Formula; Symmetry; Method; Plasma frequency [eV]; Rms Fermi velocity [×10⁵ m/s]; Resistivity times mean free path [×10⁻¹⁶ Ω m²]; Lowest plasma frequency [eV]; Highest plasma frequency [eV]; Resistivity times mean free path along best axis [×10⁻¹⁶ Ω m²]
CaCuAuP; P4/nmm; DFT (r2SCAN); 4.58; 6.54; 18.5; 1.39; 5.53; 13.0
WFe2 Laves phase; -; DFT (r2SCAN); 2.88; 2.49; 15.6; 2.86; 2.94; 14.1
Zr3Ru4Zn; P4/mmm; DFT (r2SCAN); 4.92; 6.23; 13.4; 4.33; 5.19; 12.1
Nb3Rh2Au; P4/mmm; DFT (r2SCAN); 5.72; 4.88; 7.85; 5.19; 5.96; 7.01